Computed values

r2SCAN meta-GGA gives CaHfN2 (I41/amd) a cell volume V of 206.1 Å³, a number of atoms in the cell of 16 and a volume per atom of 12.88 Å³.
AM05 predicts that NbTa2N3 (R32) has a cell volume V (hexagonal axes) of 191.1 Å³ and a number of atoms in the cell of 18.
PET-OMAD-S (machine-learned potential) gives RhNb (P4/mmm) a cell volume V of 30.62 Å³ and a number of formula units Z of 1.
r2SCAN meta-GGA predicts that V7CrCa12O32 (P1) has a cell volume V of 655.2 Å³ and a number of formula units Z of 1.
PBE+D3 predicts that thallium(I) oxide (Tl2O) (R-3m) has a cell volume V (hexagonal axes) of 417.2 Å³ and a number of formula units Z of 6.
rVV10 gives Zr2SnPtS8 (P3m1) a cell volume V (12 atoms) of 266.2 Å³.
DFT (PBEsol) gives Ga5InN6 (P3m1) a cell volume V (12 atoms) of 144.3 Å³ and a volume per atom of 12.03 Å³.
DFT (PBEsol) predicts that ZnCdMg4O6 (P2/m) has a cell volume V of 120.6 Å³, a number of atoms in the cell of 12 and a volume per atom of 10.05 Å³.
r2SCAN+U+rVV10 predicts that Al5Cu4Si4O18 (Pm) has a cell volume V (Z = 2) of 661.5 Å³ and a volume per atom of 10.67 Å³.
MACE-MPA-0 (machine-learned potential) gives PbGeO4 (Pmn21) a cell volume V (12 atoms) of 146.0 Å³.
r2SCAN meta-GGA predicts that CdCo2RhSc4 (R-3m) has a cell volume V (hexagonal axes, Z = 3) of 422.6 Å³.
r2SCAN+rVV10 gives PdBe3Te4 (P4_2/mmc) a cell volume V (Z = 2) of 373.6 Å³.
PET-OMAD-S (machine-learned potential) predicts that Sn2CuPt (P-3m1) has a cell volume V (Z = 1) of 76.96 Å³ and a volume per atom of 19.24 Å³.
r2SCAN meta-GGA predicts that PdBaP (P6_3/mmc) has a cell volume V (6 atoms) of 146.4 Å³.
DFT (PBEsol) predicts that NiCoSi2Ge2 (R-3m) has a cell volume V (hexagonal axes, 18 atoms) of 246.9 Å³ and a volume per atom of 13.71 Å³.
SevenNet-l3i5+D3(BJ) (machine-learned potential) predicts that Ag4SeF2 (I4/mmm) has a cell volume V of 296.9 Å³, a number of atoms in the cell of 14 and a volume per atom of 21.21 Å³.